Simulation summary

We ran r2SCAN meta-GGA on the Hf-Pd-Pt compound HfPd5Pt6 in P2/m, #10 and found that its bulk modulus is 225 GPa.
We ran HSE06 hybrid DFT on a P-on-S antisite (P_S) in ZnInPS in R3m, #160 and found that its transition level above valence band (0/-1) is 0.05 eV and its transition level below conduction band (0/-1) is 1.64 eV.
We ran r2SCAN meta-GGA on the Mg-Zn-Sn compound Mg5Zn4Sn in P4/mmm, #123 and found that its density is 4.47 g/cm³.
We ran r2SCAN meta-GGA on the Ca-Cu compound CaCu5 in P6/mmm, #191 and found that its mean Bader basin volume (Ca) is 13.2 Å³ and its mean Bader basin volume (Cu) is 15.1 Å³.
When Mg on the Sb site (Mg_Sb) in orthorhombic Sb2O3 in Pccn, #56 (at the allowed chemical potentials that minimize its formation energy) is calculated with r2SCAN with HSE06 band edges (remark: further charges may be stable), the formation energy with Fermi level in mid gap is 1.23 eV.
When Hf migration by the interstitial mechanism in GaP (zinc-blende, charge 0, unpaired electrons: 2) is calculated with RPA+ on HSE06's orbitals, the migration barrier (in all three dimensions) is 1.27 eV.
When indium tin molybdenum oxide (In30SnMoO32) in P4mm, #99 is calculated with r2SCAN meta-GGA, the largest atomic moment is 1.71 μB, the magnetisation is 0.00 T, the size of the spin polarisation at Fermi level is 0.00 % and the lead of parallel spins over the best other order is -7 meV per magnetic atom.
We ran r2SCAN meta-GGA on Ti5N3H2 in R-3m and found that its daylight through a 10 nm film is 20 %, its width of hyperbolic range is 0.00 eV and its mean interband ε2 from 800 to 2500 nm is 43.